Calculated properties

Task: estimate the GGA-PBEsol result for Ti3C in #63.
Answer: cell volume (16 atoms) 207.9 Å³

Task: estimate the B3LYP result for Hf3Si2 in P4/mbm.
Answer: unit cell volume (Z = 2) 185.1 Å³

Q: What does HSE06 give for La2InFeO6 in R-3 (remark: not the ground state)?
A: The unit cell volume (hexagonal axes) is 391.7 Å³ and the number of atoms in the cell is 30.

Q: What does r²SCAN give for CsCl-type AuZn?
A: The cell volume V (2 atoms) is 31.22 Å³ and the volume per atom is 15.61 Å³.